Computed values

At the r2SCAN meta-GGA level, AgGa2Te3I in P1 shows a unit cell volume of 232.8 Å³ and a number of atoms in the cell of 7. According to r2SCAN meta-GGA, rhombohedral Pb4Mg3Se2Te5 in R3m, No. 160 has a volume of the unit cell (hexagonal axes, Z = 3) of 1604 Å³. At the PBE+D3(BJ) level, trigonal AlB3N2P2 in P3m1, No. 156 shows a unit cell volume (8 atoms) of 84.99 Å³. According to DFT (PBEsol), monoclinic BaCuCrTeS2 in P21/m, No. 11 has a unit-cell volume of 268.1 Å³ and a number of formula units Z of 2. According to r2SCAN meta-GGA, orthorhombic Sr5Au2Ge2 in Cmce, No. 64 has a unit cell volume of 1120 Å³ and a number of atoms in the cell of 36. At the r2SCAN+rVV10 level, Mo6Co7 μ phase shows a unit cell volume (hexagonal axes, 39 atoms) of 496.2 Å³. At the r2SCAN meta-GGA level, orthorhombic TiNbB2 in Cmcm, No. 63 shows a volume of the unit cell (16 atoms) of 175.5 Å³. According to DFT (PBEsol), orthorhombic CdZn9 in Amm2, No. 38 has a unit-cell volume (20 atoms) of 293.1 Å³ and a volume per atom of 14.65 Å³. According to EAM (force field), monoclinic Ni2AgCu5 in C2/m, No. 12 has a unit cell volume (Z = 2) of 199.8 Å³. At the r2SCAN+rVV10 level, cubic Au3TiTe4 in P-43m, No. 215 shows a volume of the conventional unit cell (8 atoms) of 231.8 Å³ and a volume per atom of 28.98 Å³. According to rVV10, 2H-NbSe2 in P63/mmc, No. 194 has a volume of the conventional unit cell of 138.3 Å³ and a number of formula units Z of 2. At the rigid-ion Morse (force field) level, trigonal ZrSi3O8 in P3, No. 143 shows a unit cell volume of 226.9 Å³ and a number of formula units Z of 1.